Calculated properties

compound; space group; method; result
trigonal BaCdCu2P2 (barium cadmium copper phosphide); P-3m1; hybrid DFT (HSE06); "cell volume 117.1 Å³; number of formula units Z 1"
half-Heusler SnPtMn; -; DFT (r2SCAN); cell volume (12 atoms) 239.3 Å³